## fluorite-type silica
PET-OMat-S (machine-learned potential) results
volume of the conventional unit cell: 96.41 Å³
number of formula units Z: 4

## MgLi₃GeP₃ [C222₁]
r2SCAN results
volume of the conventional unit cell: 578.9 Å³
number of atoms in the cell: 32
volume per atom: 18.09 Å³

## Ti3WCo2 [P4/mmm]
r2SCAN results
volume of the conventional unit cell (Z = 1): 83.64 Å³
volume per atom: 13.94 Å³

## MgMn₂O₄ (magnesium manganite) [Cmc2₁]
SevenNet-l3i5 (machine-learned potential) results
volume of the conventional unit cell (Z = 4): 283.4 Å³

## V₃Na₈KO₃S₉ [Cc]
PBEsol results
volume of the conventional unit cell: 2068 Å³
number of atoms in the cell: 96

## GeSi₃O₈ [P3]
rigid-ion Morse (force field) results
volume of the conventional unit cell (12 atoms): 211.4 Å³

## Bi₂Ag₂KCs₃ [Pm]
SevenNet-0 (machine-learned potential) results
remark: doubtful: it relaxed to a cell whose proportions differ from the given one's by over 8%
volume of the conventional unit cell (8 atoms): 348.9 Å³

## IrMoTiO₉ [P4mm]
HSE06 results
remark: doubtful: the cell isn't fully relaxed
volume of the conventional unit cell: 176.2 Å³
number of atoms in the cell: 12
volume per atom: 14.68 Å³